Computed values

## monoclinic LaCoAg (space group C2/m, no. 12)
DFT (r2SCAN) results
cell volume: 261.0 Å³
number of atoms in the cell: 12
volume per atom: 21.75 Å³

## tetragonal tungsten silicide (space group I4/mmm, no. 139)
DFT (PBE) results
cell volume (Z = 2): 81.93 Å³

## tetragonal NaCd$_{2}$InTe$_{4}$ (space group I$\bar{4}$2m, no. 121)
r²SCAN+rVV10 results
cell volume (16 atoms): 576.8 Å³

## MgPt12B4 (space group Im-3)
DFT (r2SCAN) results
cell volume: 478.7 Å³
number of formula units Z: 2
volume per atom: 14.08 Å³

## cubic MgIrSn (space group F$\bar{4}$3m, no. 216)
DFT (PBEsol) results
cell volume (Z = 4): 240.6 Å³

## rhombohedral As$_{2}$Te$_{2}$S (space group R$\bar{3}$m, no. 166)
HSE06+D3 results
cell volume (hexagonal axes, 15 atoms): 354.8 Å³

## trigonal TaZr$_{2}$Si$_{3}$C$_{6}$ (space group P3m1, no. 156)
MS2 results
cell volume: 154.5 Å³
number of atoms in the cell: 12

## rhombohedral In$_{2}$Al$_{3}$AsP$_{4}$ (space group R3m, no. 160)
DFT (PBEsol) results
cell volume (hexagonal axes, 30 atoms): 684.0 Å³

## BaPdF4 (space group I4/mcm)
r²SCAN+rVV10 results
cell volume (Z = 8): 818.4 Å³

## RbLa7Cu16O32 (space group P2)
r²SCAN+U results
cell volume: 683.2 Å³
number of formula units Z: 1

## orthorhombic Ti$_{4}$AlSi$_{7}$ (space group Pmm2, no. 25)
DFT (r2SCAN) results
cell volume: 172.0 Å³
number of formula units Z: 1

## monoclinic Hg$_{2}$Cd$_{2}$ZnSe$_{5}$ (space group C2, no. 5)
DFT (r2SCAN) results
cell volume: 553.8 Å³
number of formula units Z: 2

## Bi6MoO12 (space group R-3)
r²SCAN+rVV10 results
cell volume (hexagonal axes): 860.7 Å³
number of atoms in the cell: 57
volume per atom: 15.10 Å³

## Mg2Hg2Te3Se (space group Fmm2)
DFT (r2SCAN) results
cell volume: 1050 Å³
number of formula units Z: 4
volume per atom: 32.80 Å³

## cubic Mn$_{3}$RhN (space group Pm$\bar{3}$m, no. 221)
PET-OMat-S (machine-learned potential) results
cell volume (Z = 1): 59.58 Å³

## trigonal VSi$_{3}$C$_{4}$ (space group P3m1, no. 156)
PET-OMat-S (machine-learned potential) results
cell volume: 86.27 Å³
number of atoms in the cell: 8
volume per atom: 10.78 Å³